Simulation summary

According to r2SCAN+rVV10, PdPoSb (P213) has a cell volume V (Z = 4) of 298.7 Å³.
At the MACE-MPA-0 (machine-learned potential) level, Ge2HfO8Si (C2) shows a conventional cell volume (24 atoms) of 433.9 Å³.
At the DFT (PBEsol) level, C2Mo4SiZn (P-6m2) shows a unit cell volume (Z = 1) of 102.1 Å³.
According to r2SCAN meta-GGA, MgO8Ta2Ti (P2) has a unit-cell volume (Z = 1) of 131.6 Å³ and a volume per atom of 10.97 Å³.
At the HSE06 hybrid DFT level, CdCsKSiTe4 (C2/c) shows a unit cell volume (64 atoms) of 2561 Å³.
According to rev-vdW-DF2, InSb3S3Te3 (Pm) has a unit cell volume of 285.2 Å³, a number of formula units Z of 1 and a volume per atom of 28.52 Å³.
At the r2SCAN meta-GGA level, CdMg4Se5 (P3m1) shows a unit-cell volume of 536.2 Å³ and a number of formula units Z of 2.
According to r2SCAN meta-GGA, Au2MoO4 (C2/c) has a unit cell volume (Z = 4) of 401.8 Å³ and a volume per atom of 14.35 Å³.
According to r2SCAN meta-GGA, RhPdCuGe (F-43m) has a cell volume V of 215.0 Å³, a number of atoms in the cell of 16 and a volume per atom of 13.44 Å³.
At the HSE06 hybrid DFT level, BaSiO3 (R-3m) shows a cell volume (hexagonal axes) of 529.0 Å³ and a number of formula units Z of 9.
According to DFT (PBEsol), AsOYZn (P4/nmm) has a conventional cell volume of 134.0 Å³ and a number of atoms in the cell of 8.
According to DFT (PBE), rock-salt strontium selenide (Fm-3m) has a unit cell volume of 248.8 Å³ and a number of atoms in the cell of 8.